DFT results

| Crystal | Space group | Method | Remark | Result |
|---|---|---|---|---|
| Na2LiH3I2ClBr3 | P1 | DFT-r2SCAN | - | cell volume V 353.6 Å³; number of formula units Z 1; volume per atom 29.47 Å³ |
| SmYb4O(BO3)3 | Cm | DFT-r2SCAN | - | volume of the unit cell 458.6 Å³; number of atoms in the cell 36; volume per atom 12.74 Å³ |
| Ga₃Al₂P₅ | R3m | GFN1-xTB (tight binding) | - | volume of the unit cell (hexagonal axes) 661.1 Å³; number of atoms in the cell 30; volume per atom 22.04 Å³ |
| Ta₂ZrVN₄ | P4mm | r2SCAN+rVV10 | not the ground state; doubtful | cell volume V (Z = 1) 84.29 Å³; volume per atom 10.54 Å³ |
| Pt12Si3Ge | P-42m | PET-OMat-S (machine-learned potential) | - | cell volume 242.7 Å³; number of formula units Z 1 |
| PdAlGe | Amm2 | DFT-r2SCAN | - | conventional cell volume 293.8 Å³; number of atoms in the cell 18; volume per atom 16.32 Å³ |
| Na₂CdSnSSe₃ | Cm | DFT-r2SCAN | - | unit-cell volume (16 atoms) 472.2 Å³ |
| HfCu₆Ga | P4/mmm | PET-OMat-S (machine-learned potential) | - | unit cell volume 108.8 Å³; number of formula units Z 1 |
| Sm₂Nb₂O₇ | Fd3̄m | DFT-r2SCAN | - | unit cell volume (Z = 8) 1143 Å³ |
| MgNi₂Si₂ | I4/mmm | DFT-r2SCAN | - | unit cell volume (10 atoms) 138.4 Å³; volume per atom 13.84 Å³ |
| La₂ScAlO₆ | R3̄ | DFT-PBE | - | unit cell volume (hexagonal axes) 369.5 Å³; number of formula units Z 3 |
| LiCaGaF₆ | P312 | DFT-PBEsol | - | volume of the conventional unit cell (Z = 1) 109.0 Å³ |
| InGa₅Sb₆ | P3m1 | r2SCAN+SOC | - | cell volume V (12 atoms) 358.8 Å³ |
| Ba₃Rh₆ZnCd₂ | C2/m | DFT-r2SCAN | - | unit cell volume (Z = 2) 596.9 Å³ |
| Ni₇(TeO₃)₆Cl₂ | R3̄ | r2SCAN+U | - | cell volume V (hexagonal axes, Z = 3) 1465 Å³ |
| Cs₂SbBr₆ | Fm3̄m | r2SCAN+rVV10 | - | unit cell volume (Z = 4) 1253 Å³ |